DFT results

Q: What does PBEsol+DMFT at 600 K, paramagnetic give for YCrO4 (I41/a, no. 88) (double counting: following, kelvin: 600)?
A: The largest long-lived local moment along one axis in paramagnetic DMFT is 1.0 μB and the maximum instantaneous local moment along a single axis (DMFT) is 1.80 μB.

Task: estimate the PBEsol+DMFT at 600 K, paramagnetic result for Rb2CrSnCl6 (I4/m, no. 87) (double counting: following, kelvin: 600).
Answer: largest long-lived local moment along one axis in paramagnetic DMFT 3.9 μB and maximum instantaneous local moment along a single axis (DMFT) 3.99 μB

Task: estimate the PBEsol+DMFT at 600 K, paramagnetic result for O3-type NaCrO2 (double counting: following, kelvin: 600).
Answer: largest long-lived local moment along one axis in paramagnetic DMFT 2.9 μB and maximum instantaneous local moment along a single axis (DMFT) 3.06 μB